DFT results

| Formula | Space group | System | experiment | Functional | Result |
|---|---|---|---|---|---|
| AlB2N2P | I-4m2 | - | - | PBEsol on HSE06 bands with spin–orbit coupling | electron mobility (directional average, 300 K) 513.2 cm²/Vs; basal-plane electron mobility at room temperature 687.5 cm²/Vs; electron mobility (∥ c, 300 K) 164.7 cm²/Vs; mean μe in the strained plane at room temperature 687.5 cm²/Vs; out-of-plane electron mobility at room temperature under in-plane strain 164.7 cm²/Vs; hole mobility μh at room temperature (averaged over directions) 178.9 cm²/Vs |
| aluminum nitride (AlN) | - | external pressure of 8 GPa | AlN (P63mc) at ambient pressure: electron mobility 426 cm²/(V s), electron mobility 425 cm²/(V s), hole mobility 14 cm²/(V s) (298 K); AlN (wurtzite, P63mc) at ambient pressure: hole mobility 14 cm²/(V s) (highest value) | PBEsol on HSE06 bands with spin–orbit coupling | electron mobility (directional average, 300 K) 639.7 cm²/Vs; basal-plane electron mobility at room temperature 756.2 cm²/Vs; electron mobility (∥ c, 300 K) 406.7 cm²/Vs; hole mobility μh at room temperature (averaged over directions) 63.41 cm²/Vs; μh in the basal plane at room temperature 27.31 cm²/Vs; mobility of holes in the c direction at room temperature 135.6 cm²/Vs |
| AlBN2 | R3m | -3% biaxial strain in the (11-20) plane | - | PBEsol on HSE06 bands with spin–orbit coupling | electron mobility (directional average, 300 K) 223.1 cm²/Vs; mean μe in the strained plane at room temperature 226.5 cm²/Vs; out-of-plane electron mobility at room temperature under in-plane strain 216.1 cm²/Vs; hole mobility μh at room temperature (averaged over directions) 34.14 cm²/Vs; average hole mobility in the strained plane at room temperature 40.12 cm²/Vs; hole drift mobility perpendicular to the plane of strain (T = 300 K) 22.17 cm²/Vs |
| ordered Ga0.5Al0.5N | No. 156 | biaxially strained by -2.4% in the (0001) plane | Ga0.5Al0.5N (alloy, P63mc): electron mobility 74 cm²/(V s) (film, 4.4e+18 carriers per cm³, n-type, Si-In co-doped); Ga0.5Al0.5N (alloy, wurtzite, P63mc): hole mobility 2.7 cm²/(V s) (film, 2.2e+17 carriers per cm³, p-type, Mg-doped, on AlN/sapphire template) | PBEsol on HSE06 bands with spin–orbit coupling | electron mobility (directional average, 300 K) 936.4 cm²/Vs; mean μe in the strained plane at room temperature 918.9 cm²/Vs; out-of-plane electron mobility at room temperature under in-plane strain 971.5 cm²/Vs; hole mobility μh at room temperature (averaged over directions) 44.73 cm²/Vs; average hole mobility in the strained plane at room temperature 57.72 cm²/Vs; hole drift mobility perpendicular to the plane of strain (T = 300 K) 18.74 cm²/Vs |
| ordered Mg0.75Zn0.25O | No. 139 | biaxially strained by +1.2% in the (001) plane | - | PBEsol on HSE06 bands with spin–orbit coupling | electron mobility (directional average, 300 K) 233.0 cm²/Vs; mean μe in the strained plane at room temperature 235.6 cm²/Vs; out-of-plane electron mobility at room temperature under in-plane strain 227.8 cm²/Vs |
| RbBiS2 | No. 166 | - | - | PBEsol on HSE06 bands with spin–orbit coupling | electron mobility (directional average, 300 K) 67.49 cm²/Vs; basal-plane electron mobility at room temperature 90.47 cm²/Vs; electron mobility (∥ c, 300 K) 21.54 cm²/Vs |
| cadmium telluride (CdTe) | - | - | electron mobility 1050 cm²/(V s) (300 K, low field), hole mobility 100 cm²/(V s) (zinc blende, approximate) | PBEsol on HSE06 bands with spin–orbit coupling | electron mobility (directional average, 300 K) 1284 cm²/Vs; mean μe in the strained plane at room temperature 1284 cm²/Vs; out-of-plane electron mobility at room temperature under in-plane strain 1284 cm²/Vs; hole mobility μh at room temperature (averaged over directions) 100.7 cm²/Vs; average hole mobility in the strained plane at room temperature 100.7 cm²/Vs; hole drift mobility perpendicular to the plane of strain (T = 300 K) 100.7 cm²/Vs |
| rock-salt SrTe | Fm-3m | +3.6% biaxial strain in the (111) plane | - | PBEsol on HSE06 bands with spin–orbit coupling | electron mobility (directional average, 300 K) 60.65 cm²/Vs; mean μe in the strained plane at room temperature 60.52 cm²/Vs; out-of-plane electron mobility at room temperature under in-plane strain 60.91 cm²/Vs; hole mobility μh at room temperature (averaged over directions) 60.83 cm²/Vs; average hole mobility in the strained plane at room temperature 51.51 cm²/Vs; hole drift mobility perpendicular to the plane of strain (T = 300 K) 79.47 cm²/Vs |